Computed values

Formula	Symmetry	Method	Density of states N(E) averaged over approximately EF ± 0.2 eV [states/eV per atom]	Hill shear modulus [GPa]	VRH Young's modulus [GPa]	Total-energy difference E − E_I4/mmm [meV/atom]	Poisson's ratio from the Hill-averaged bulk and shear moduli	Polycrystalline longitudinal sound velocity [km/s]
Ga₂Ni₂Sr	P4/nmm	GGA-PBEsol	0.707	25.56	69.91	-1.16	0.368	4.289